First-principles data

1. Ba2GaSbO (space group P21/m, No. 11): HSE06 theoretical energy gap 0.50 eV
2. LaScO2Se (space group Cmcm, No. 63), +2.4% uniaxial strain along [100]: HSEsol theoretical energy gap 2.97 eV
3. Zn4SSe3 (space group Cm, No. 8), -1.5% biaxial strain in the (001) plane, other dimensions held: B1WC theoretical energy gap 2.48 eV
4. LaWO4Cl (space group Pnma, No. 62): HSE06 theoretical energy gap 4.73 eV
5. Ag4PbMg13In2Te20 (space group P1, No. 1): HSE06 theoretical energy gap 0.84 eV
6. Ta3VC2P2 (space group P-3m1, No. 164): HSEsol theoretical energy gap 0.00 eV
7. Cs4CeY3Se8 (space group R-3m, No. 166): HSE06 theoretical energy gap 2.67 eV
8. Ta2AgAl3 (space group P63/mmc, No. 194): r2SCAN theoretical energy gap 0.00 eV
9. Ca2PdSn(SO4)6 (space group R3, No. 146): r2SCANh theoretical energy gap 2.57 eV
10. Y3ZrN4 (space group R-3m): r2SCAN theoretical energy gap 0.00 eV
11. Y2Ag2Se3S (space group Cm, No. 8): HSE06 theoretical energy gap 1.82 eV
12. CuGa2PSe2 (space group I-4m2, No. 119): HSE06 theoretical energy gap 1.33 eV